DFT results

compound & symmetry & functional & result \\
\hline
monoclinic Cd3 Hg1 Se3 Te3 Zn2 & Cm & PET-OMat-S (machine-learned potential) & unit-cell volume (24 atoms) 741.4 Å³ \\
tetragonal Hf1 O4 W1 & P4/mmm & DFT (PBEsol) & unit-cell volume 61.08 Å³; number of formula units Z 1; volume per atom 10.18 Å³ \\
rhombohedral Bi2 S3 Sb2 & R$\bar{3}$m & HSE06+D3 & unit-cell volume (hexagonal axes, Z = 3) 543.1 Å³ \\
InAl2P2As & P3m1 & PET-MAD-S 1.6 (machine-learned potential) & unit-cell volume 138.0 Å³; number of formula units Z 1 \\
orthorhombic Hg1 Mg2 Se3 & Imm2 & DFT (PBEsol) & unit-cell volume 324.4 Å³; number of atoms in the cell 12 \\
VFeCoGe & F-43m & r²SCAN-L & unit-cell volume 188.3 Å³; number of formula units Z 4 \\
Hf12Re3Ir49 & Fm-3m & r2SCAN meta-GGA & unit-cell volume 3855 Å³; number of formula units Z 4 \\
Al4B6O15 & R3 & r2SCAN meta-GGA & unit-cell volume (hexagonal axes, 75 atoms) 734.2 Å³; volume per atom 9.790 Å³ \\
triclinic Br5 Cl1 Cs1 Li1 Te1 & P1 & HSE06 hybrid DFT & unit-cell volume (9 atoms) 348.4 Å³ \\
orthorhombic Ba2 O5 Sc2 & Pbam & r2SCAN meta-GGA & unit-cell volume (18 atoms) 281.5 Å³; volume per atom 15.64 Å³ \\
monoclinic In1 La3 O6 & P2$_1$/c & r2SCAN meta-GGA & unit-cell volume (Z = 2) 313.2 Å³; volume per atom 15.66 Å³ \\
monoclinic F8 In2 Mo1 Rb1 & C2/m & r²SCAN+U & unit-cell volume (Z = 2) 411.4 Å³ \\
triclinic I1 Li2 O7 V1 & P1 & r²SCAN+U & unit-cell volume 248.2 Å³; number of formula units Z 2; volume per atom 11.28 Å³ \\
orthorhombic Au3 In1 Sb1 & Cmcm & r2SCAN meta-GGA & unit-cell volume (Z = 4) 474.8 Å³ \\
monoclinic Cu1 Pb1 Rb1 S2 & P2/c & r²SCAN+rVV10 & unit-cell volume (Z = 2) 285.4 Å³ \\
Sc2GeTe & P4/nmm & r2SCAN meta-GGA & unit-cell volume 189.0 Å³; number of formula units Z 2; volume per atom 23.63 Å³ \\
CaAu3SnGe & P-6m2 & PET-OMat-S (machine-learned potential) & unit-cell volume (Z = 1) 138.3 Å³; volume per atom 23.05 Å³ \\
Ti5Si3 & P63/mcm & r²SCAN+D4 & unit-cell volume (Z = 2) 243.5 Å³ \\
tetragonal Ga1 Ge1 Sr1 Zn2 & I4mm & HSE06 hybrid DFT & unit-cell volume (10 atoms) 204.9 Å³ \\
GeZrO3 & Amm2 & PET-OMat-S (machine-learned potential) & unit-cell volume 145.5 Å³; number of atoms in the cell 10 \\
trigonal lithium hexafluorozirconate & - & r2SCAN meta-GGA & unit-cell volume (Z = 1) 98.55 Å³; volume per atom 10.95 Å³ \\
CsHgTlCl6 & P312 & r2SCAN meta-GGA & unit-cell volume (9 atoms) 318.5 Å³; volume per atom 35.38 Å³ \\
orthorhombic Au5 Ca2 Zn5 & Pmmm & r2SCAN meta-GGA & unit-cell volume (12 atoms) 224.0 Å³; volume per atom 18.67 Å³ \\
rhombohedral Sc3 Se5 Y2 & R$\bar{3}$m & r2SCAN meta-GGA & unit-cell volume (hexagonal axes) 652.5 Å³; number of atoms in the cell 30 \\
CoNiTiSnO6 & R3 & MACE-MPA-0 (machine-learned potential) & unit-cell volume (hexagonal axes) 332.9 Å³; number of atoms in the cell 30 \\
cubic Pt3 Si1 & Pm$\bar{3}$m & HSE06 hybrid DFT & unit-cell volume (4 atoms) 57.96 Å³ \\
cubic C7 Sn1 & P$\bar{4}$3m & AM05+SOC & unit-cell volume (8 atoms) 63.85 Å³ \\
rhombohedral Li1 Na1 Nb2 Se6 & R32 & PET-MAD-S 1.6 (machine-learned potential) & unit-cell volume (hexagonal axes) 703.2 Å³; number of atoms in the cell 30 \\
triclinic Hf1 O8 Sn1 Zr2 & P$\bar{1}$ & DFT (PBE) & unit-cell volume (Z = 1) 155.6 Å³; volume per atom 12.97 Å³ \\
tetragonal O6 Sr2 Ti1 Zr1 & I4/m & DFT (PBEsol) & unit-cell volume (20 atoms) 254.4 Å³; volume per atom 12.72 Å³ \\
orthorhombic CaRuO$_3$ (calcium ruthenium trioxide) & Pnma & r2SCAN meta-GGA & unit-cell volume (20 atoms) 226.6 Å³ \\
NbTcSe4 & Cm & r²SCAN+rVV10 & unit-cell volume (Z = 2) 254.3 Å³; volume per atom 21.19 Å³ \\